Calculated properties

Q: What does PET-OMAD-S (machine-learned potential) give for C₃Ge₇ in Cm?
A: The cell volume is 315.1 Å³ and the number of formula units Z is 2.

Q: What does PET-OMAD-S (machine-learned potential) give for F₆MgRb₂Zn in P4/mmm?
A: The cell volume is 136.4 Å³, the number of atoms in the cell is 10 and the volume per atom is 13.64 Å³.

Q: What does PET-OMat-S (machine-learned potential) give for GaSbTi in P4/nmm?
A: The cell volume is 116.7 Å³ and the number of atoms in the cell is 6.

Task: estimate the RPBE result for BaHgSe₂ in Pmc2₁.
Answer: cell volume 548.8 Å³, number of atoms in the cell 16 and volume per atom 34.30 Å³

Task: estimate the r²SCAN result for I₂La₂NaZn₅ in R-3m.
Answer: cell volume (hexagonal axes, Z = 3) 745.2 Å³ and volume per atom 24.84 Å³

Task: estimate the PET-OMat-S (machine-learned potential) result for Cd₂Mg₂Se₃Te in Pm.
Answer: cell volume (8 atoms) 239.7 Å³

Q: What does r²SCAN give for Ga₄La₃Ni₄ in I-43m?
A: The cell volume is 416.7 Å³, the number of atoms in the cell is 22 and the volume per atom is 18.94 Å³.

Q: What does GGA-PBEsol give for Al₂NiRu in P4/mmm?
A: The cell volume (4 atoms) is 49.81 Å³.

Q: What does GGA-PBE give for Mo₂N₃V in R32?
A: The cell volume (hexagonal axes, 18 atoms) is 174.4 Å³.

Task: estimate the LDA result for Al₃B₅N₈ in Pmm2.
Answer: cell volume (16 atoms) 154.5 Å³

Q: What does LDA give for Re2IrNi3Ga2 in P-4m2?
A: The cell volume is 99.29 Å³ and the number of atoms in the cell is 8.

Task: estimate the PET-OMat-S (machine-learned potential) result for Hf₃S in R-3c.
Answer: cell volume (hexagonal axes, Z = 6) 498.9 Å³

Task: estimate the LDA result for γ′-Ni3Al in Pm-3m.
Answer: cell volume 42.29 Å³ and number of formula units Z 1

Task: estimate the r²SCAN result for C₂HfU in I4₁/amd.
Answer: cell volume 224.5 Å³, number of formula units Z 4 and volume per atom 14.03 Å³

Task: estimate the r²SCANh result for Mg₂O₃V in P-3m1.
Answer: cell volume 56.58 Å³, number of formula units Z 1 and volume per atom 9.430 Å³

Q: What does GGA-PBE give for Ag2FeNi3O8 in R-3m (remark: doubtful)?
A: The cell volume (hexagonal axes, Z = 3) is 461.1 Å³.

Q: What does GGA-PBEsol give for CaINSr in P-6m2?
A: The cell volume is 192.5 Å³ and the number of formula units Z is 2.

Q: What does r²SCAN give for GaInS₂Te in Imm2?
A: The cell volume (20 atoms) is 580.9 Å³.

Task: estimate the PBE+U result for LiMn₂Na₃O₆ in P-31m.
Answer: cell volume 124.4 Å³ and number of atoms in the cell 12

Task: estimate the LDA result for Sr3NBi in Pm-3m.
Answer: cell volume (Z = 1) 134.1 Å³

Task: estimate the PET-OMat-S+D3(BJ) (machine-learned potential) result for BiRhS in P2₁3.
Answer: cell volume (12 atoms) 231.4 Å³

Task: estimate the PBE+D3(BJ) result for InTe in C2/m.
Answer: cell volume 241.9 Å³ and number of atoms in the cell 8

Q: What does GGA-PBEsol give for GeNi₂ in P6₃/mmc?
A: The cell volume is 68.44 Å³ and the number of formula units Z is 2.

Task: estimate the r²SCAN result for MnFe3Co in Cm (remark: doubtful).
Answer: cell volume (10 atoms) 120.8 Å³ and volume per atom 12.08 Å³

Q: What does HSE give for GeSi5C2 in Amm2?
A: The cell volume (16 atoms) is 240.6 Å³.

Task: estimate the GGA-PBE result for rutile F₂Zn (remark: doubtful).
Answer: cell volume (6 atoms) 73.06 Å³

Task: estimate the r²SCAN+rVV10 result for AlMg₆Zn in Amm2.
Answer: cell volume 323.3 Å³ and number of formula units Z 2

Task: estimate the r²SCAN result for rhombohedral AlLaO₃.
Answer: cell volume (hexagonal axes, Z = 6) 327.3 Å³ and volume per atom 10.91 Å³

Task: estimate the GFN1-xTB (tight binding) result for Al₄AsP₃ in Amm2.
Answer: cell volume 342.7 Å³, number of atoms in the cell 16 and volume per atom 21.42 Å³

Q: What does r²SCAN+rVV10 give for Ge3As6S in C2/m?
A: The cell volume is 953.2 Å³ and the number of atoms in the cell is 40.

Task: estimate the GGA-PBEsol result for zincblende MnN.
Answer: cell volume (8 atoms) 74.42 Å³

Task: estimate the GFN1-xTB (tight binding) result for CGe in R3m.
Answer: cell volume (hexagonal axes) 596.3 Å³, number of formula units Z 24 and volume per atom 12.42 Å³